Calculated properties

PbZrxSn1−xO3 (x = 0.75)/LaInxLu1−xO3 (x = 0.25) grown on PbZr0.75Sn0.25O3(001) by a dielectric-dependent hybrid with spin–orbit coupling (remark: this method failed a lab check: barrier for electrons) → Ec(second layer) - Ec(first layer) 2.090 eV
InxGa1−xAs (x = 0.375)/AlAs grown on AlP0.5625Sb0.4375(001) by HSE06 with spin–orbit coupling → Ec(second layer) - Ec(first layer) 0.511 eV, Ev(first layer) - Ev(second layer) 0.550 eV, calculated Eg(first layer) 0.765 eV, calculated Eg(second layer) 1.826 eV
β-(AlxGa1−x)2O3 (x = 0.125)/β-AlInxGa1−xO3 (x = 0.25) grown on β-Al0.25Ga1.75O3(−201) by a dielectric-dependent hybrid with spin–orbit coupling → Ec(second layer) - Ec(first layer) 0.449 eV, calculated Eg(first layer) 5.306 eV, calculated Eg(second layer) 5.776 eV
ZnTe/CdSe on CdSe(001) by HSE06 with spin–orbit coupling → Ec(second layer) - Ec(first layer) -1.34 eV, Ev(first layer) - Ev(second layer) 0.780 eV, calculated Eg(first layer) 1.95 eV, calculated Eg(second layer) 1.39 eV; vs experiment: the interface of ZnTe with CdSe: conduction band offset 1.35 eV (ZnTe's edge is the higher, film), valence band offset 0.64 eV (in size)
In0.1875Ga0.8125As0.1875P0.8125/GaAs1−xPx (x = 0.4375) grown on GaAs(001) by HSE06 with spin–orbit coupling → Ec(second layer) - Ec(first layer) -0.0259 eV, Ev(first layer) - Ev(second layer) -0.168 eV, calculated Eg(first layer) 1.87 eV, calculated Eg(second layer) 1.67 eV
Zn0.125Cd0.875S0.625Te0.375/CdxMg1−xSe (x = 0.875) grown on Cd0.875Mg0.125Se(001) by HSE06 with spin–orbit coupling → Ec(second layer) - Ec(first layer) -0.139 eV, Ev(first layer) - Ev(second layer) 0.443 eV, calculated Eg(first layer) 1.312 eV, calculated Eg(second layer) 1.616 eV
In0.125Al0.625Ga0.25N/InxAl1−xN (x = 0.1875) grown on AlN(10−10) by HSE06 with spin–orbit coupling → Ec(second layer) - Ec(first layer) -0.124 eV, calculated Eg(first layer) 3.983 eV
ZnO/Mg0.0625Cd0.1875Zn0.75O grown on ZnO(10−10) by HSE06 with spin–orbit coupling → Ec(second layer) - Ec(first layer) -0.302 eV, calculated Eg(first layer) 2.47 eV, calculated Eg(second layer) 2.18 eV
Ge/Si1−xGex (x = 0.3125) grown on Si(001) by HSE06 with spin–orbit coupling → Ec(second layer) - Ec(first layer) -0.291 eV, Ev(first layer) - Ev(second layer) 0.731 eV, calculated Eg(first layer) 0.455 eV, calculated Eg(second layer) 0.896 eV
Si1−xGex (x = 0.46875)/Si1−xGex (x = 0.84375) grown on Ge(001) by HSE06 with spin–orbit coupling → Ec(second layer) - Ec(first layer) 0.402 eV, Ev(first layer) - Ev(second layer) -0.204 eV, calculated Eg(first layer) 0.646 eV, calculated Eg(second layer) 0.844 eV
In0.125Ga0.875As0.9375Sb0.0625/InxGa1−xP (x = 0.5) grown on GaAs(001) by HSE06 with spin–orbit coupling → Ec(second layer) - Ec(first layer) 0.334 eV, Ev(first layer) - Ev(second layer) 0.633 eV, calculated Eg(first layer) 0.974 eV, calculated Eg(second layer) 1.94 eV
MgS1−xSex (x = 0.6875)/AlAs1−xSbx (x = 0.4375) grown on InP(110) by HSE06 with spin–orbit coupling (remark: this method failed a lab check: barrier for electrons) → Ec(second layer) - Ec(first layer) 0.102 eV
GaAs0.0625Sb0.9375/InAs on GaSb(001) by HSE06 with spin–orbit coupling → Ec(second layer) - Ec(first layer) -0.788 eV, Ev(first layer) - Ev(second layer) 0.550 eV, calculated Eg(first layer) 0.500 eV, calculated Eg(second layer) 0.263 eV
In0.3125Al0.6875Sb/InAs on InAs(001) by HSE06 with spin–orbit coupling → Ec(second layer) - Ec(first layer) -1.357 eV, Ev(first layer) - Ev(second layer) 0.473 eV, calculated Eg(first layer) 1.184 eV, calculated Eg(second layer) 0.300 eV
YAl0.25In0.75O3/Sr0.5Pb0.5TiO3 on Sr0.5Pb0.5TiO3(001) by a dielectric-dependent hybrid with spin–orbit coupling (remark: this method failed a lab check: barrier for electrons) → Ec(second layer) - Ec(first layer) -1.903 eV
Si1−xGex (x = 0.625)/Si1−xGex (x = 0.03125) grown on Ge(110) by HSE06 with spin–orbit coupling → Ec(second layer) - Ec(first layer) -0.383 eV, Ev(first layer) - Ev(second layer) 0.288 eV, calculated Eg(first layer) 0.903 eV, calculated Eg(second layer) 0.809 eV